Computed values

According to r2SCAN+rVV10, I4/mcm Cr5B3(001) on P4/nmm Bi2OS2(001) (remark: this method failed a lab check: work of separation) has a work of separation of 3.40 J/m².

At the r2SCAN+rVV10 level, L10 NbIr(101) deposited on orthorhombic Cu₂SnTe₃(121) shows a work of separation of 2.36 J/m², a shortest distance across of 2.59 Å and a contact potential of -0.48 eV.

At the r2SCAN+rVV10 level, a Zn(0001) coating on ZrN(110) shows a work of separation of 2.31 J/m², a work of adhesion (at most twice the metal's surface energy) of 1.15 J/m², a contact angle of 0 degrees and a spacing of 2.31 Å.

According to r2SCAN+rVV10, Pm-3m TmIn3(100) on Fm-3m BaS(100) (remark: this method failed a lab check: work of separation) has a work of separation of 1.20 J/m².

At the r2SCAN+rVV10 level, Fm-3m Rb2O(111) on R-3c RhF3(0001) shows a work of separation of 2.45 J/m², a shortest distance across of 1.94 Å and an interface dipole of -4.37 eV.

According to r2SCAN+rVV10, cubic SrSe(100) deposited on cubic SrS(100) has a work of separation of 1.06 J/m², a shortest distance across of 3.05 Å and an interface dipole of 0.351 eV.

According to r2SCAN+rVV10, hexagonal Sc₅Ge₃(101̄0) deposited on orthorhombic ScGe(010) has a work of separation of 2.12 J/m², a shortest distance across of 2.75 Å and a contact potential of 0.316 eV.

According to r2SCAN+rVV10, bcc Cs(100) deposited on cubic TaN(100) has a work of separation of 0.594 J/m², a shortest distance across of 3.03 Å and a contact potential of -0.997 eV.

According to r2SCAN+rVV10, hexagonal TaS₂(0001) deposited on cubic VN(100) has a work of separation of 1.43 J/m², a shortest distance across of 2.52 Å and a contact potential of 2.39 eV.

According to r2SCAN+rVV10, Fm-3m PbS(100) on C2/m Ga4GeO8(001) has a work of separation of 0.671 J/m², a shortest distance across of 2.32 Å and an interface dipole of -1.30 eV.

According to r2SCAN+rVV10, triclinic Fe₃Al₂Si₃(001) deposited on rhombohedral Bi₂Te₃(0001) has a work of separation of 1.23 J/m² and a shortest distance across of 2.48 Å.

According to r2SCAN+rVV10, TiO₂(101) (I4₁/amd) deposited on c-BN(110) has a work of separation of 1.39 J/m², a shortest distance across of 1.51 Å and an interface dipole of -1.37 eV.

According to r2SCAN+rVV10, rhombohedral Sb₂Te₃(0001) deposited on rhombohedral Sr₂NBr(101̄1) has a work of separation of 0.33 J/m², a shortest distance across of 3.34 Å and an interface dipole of 1.13 eV.

At the r2SCAN+rVV10 level, cubic LuPd(100) deposited on cubic LiCl(100) (remark: this method failed a lab check: work of separation) shows a work of separation of 0.457 J/m².

At the r2SCAN+rVV10 level, TiSi₂(010) (Cmcm) deposited on cubic Ge(100) (remark: this method failed a lab check: work of separation) shows a work of separation of 1.98 J/m².

According to r2SCAN+rVV10, Im-3m W(110) on P-3m1 BaMg2Sb2(0001), fit 2 (remark: this method failed a lab check: work of separation) has a work of separation of 1.90 J/m².

At the r2SCAN+rVV10 level, R-3 ZnPtF6(01-12) on Ia-3 Lu2O3(100) shows a work of separation of 1.56 J/m², a shortest distance across of 1.82 Å and an interface dipole of 2.52 eV.

At the r2SCAN+rVV10 level, Fd-3m TiW(100) [bcc (100)] on P21/m TiS3(10-1) (remark: this method failed a lab check: work of separation) shows a work of separation of 4.46 J/m².

At the r2SCAN+rVV10 level, fcc Al(100) deposited on cubic RbCl(100) (remark: this method failed a lab check: work of separation) shows a work of separation of 0.224 J/m².

According to r2SCAN+rVV10, cubic GaSb(111)A deposited on rhombohedral MoS₂(0001) has a work of separation of 0.191 J/m², a shortest distance across of 3.15 Å and an interface dipole of -0.611 eV.

At the r2SCAN+rVV10 level, a Mo(110) coating on LaOBr(001) (remark: this method failed a lab check: a work of adhesion's change between two substrates) shows a work of separation of 0.62 J/m², a work of adhesion (at most twice the metal's surface energy) of 0.62 J/m² and a contact angle of 145 degrees.

At the r2SCAN+rVV10 level, cubic KTaO₃(110) deposited on tetragonal SnO₂(100) shows a work of separation of 1.55 J/m², a shortest distance across of 1.98 Å and an interface dipole of -1.21 eV.

According to r2SCAN+rVV10, orthorhombic Ta₃S₂(010) deposited on palmierite-type Sr₃V₂O₈(011̄2) (remark: this method failed a lab check: work of separation) has a work of separation of 0.66 J/m².

At the r2SCAN+rVV10 level, monoclinic MoO₂(101̄) deposited on rhombohedral InBO₃(101̄1) (remark: this method failed a lab check: work of separation) shows a work of separation of 0.700 J/m².